Calculated properties

r2SCAN run on Sn3Sb2Te2 (R-3m) finished: ratio of the second-largest to the largest principal plasma energy = 0.93, flat-surface absorptance averaged over the solar spectrum = 23 %, light transmittance τv of a layer of thickness 10 nm under daylight illumination = 17 %, plasmonic quality factor −ε1/ε2 at 350 nm = 1.46, reflectivity at 350 nm = 72 %, reflectance contrast between polarisations at 350 nm = 1 points